compound  symmetry  system  theory  result
AlGa₂B₂N₅  No. 160  at 6 GPa  DFT-r2SCAN  ΔV/V -2.396 %
Ag6CuCl12  P-1  -  r²SCAN+U+rVV10  spontaneous magnetization 0.027 T
Pt₄RhNi₅  No. 123  -  DFT-r2SCAN  partial DOS of Ni 3d states at EF per eV and Ni atom 1.15; partial DOS of Rh 4d states at EF per eV and Rh atom 0.80; partial DOS of Pt 5d states at EF per eV and Pt atom 0.51
C₈H₆AgF₆N₄P  No. 43  -  r²SCAN+rVV10 shifted to the HSE06 gap  refractive index n (λ → ∞) 1.70; high-frequency dielectric constant 2.90; refractive index at 589 nm 1.75; Δn(λ → ∞) 0.236; 589 nm birefringence 0.261; Abbe number 21
Cs2Ca2P6O18·2H2O  P21/c  -  DFT-HSE06  computed bandgap 7.23 eV
BiSe₂  No. 12  H in an interstitial position (Hᵢ)  r²SCAN+rVV10 with HSE06 band edges  trap level Et − Ev (+/-) 0.57 eV; trap depth Ec − Et (+/-) 0.46 eV
Mn₃VHf₂  No. 166  -  DFT-r2SCAN  interband contribution to ε2 at 0.5 eV 66; interband contribution to ε2 at 0.75 eV 49; interband contribution to ε2 at 1 eV 36; interband contribution to ε2 at 1.25 eV 25; interband contribution to ε2 at 1.5 eV 26; interband contribution to ε2 at 2 eV 23
W₂CoCl₁₀  No. 9  -  r²SCAN+U+rVV10  hole effective mass mh* at 3° from the (100) normal 3.1 m0; hole mass 3° off the c-axis 16 m0